DFT results

According to r2SCAN meta-GGA, SrLaMgTaO₆ in Pc has a calculated bandgap of 4.64 eV.
At the HSE06 hybrid DFT level, Na₂YScO₄ in P2/m shows a calculated bandgap of 5.82 eV.
At the r2SCAN meta-GGA level, KNaLiAs in R3m shows a calculated bandgap of 0.67 eV.
At the DFT-LDA level, In₅AsSb₄ in R3m (using the Ga₅AsSb₄ cell parameters) shows a calculated bandgap of 0.00 eV.
According to DD-RSH-CAM with spin-orbit coupling, perovskite KTaO₃ has a calculated bandgap of 4.44 eV. When KTaO3 (Pm-3m) is measured, the band gap is 3.62 eV (cubic perovskite, 286 K, second of two analyses of same data, Faraday effect).
According to DD-RSH-CAM with spin-orbit coupling, stannite Cu₂ZnSiTe₄ in I4̄2m has a calculated bandgap of 0.96 eV. Measurements on Cu2ZnSiTe4 (I-42m) find a band gap of 1.47 eV (tetragonal).
According to HSE06 hybrid DFT, CaSiO₃ in C2/c has a calculated bandgap of 6.59 eV.
At the r2SCAN meta-GGA level, CaYAgZn in F4̄3m shows a calculated bandgap of 0.00 eV.
According to revM06, KRhS₂ in P3̄m1 has a calculated bandgap of 3.96 eV.
At the HISS level, TiAu₄ in I4/m ([100] axis strained uniaxially by +1%) shows a calculated bandgap of 0.00 eV.
According to GLLB-SC, MgZnSeS in P1 (+1.2% biaxial strain in the (001) plane) has a calculated bandgap of 3.46 eV.
At the HSE06 hybrid DFT level, Sr₂Y₂Sn₂S in I4/mmm shows a calculated bandgap of 0.00 eV.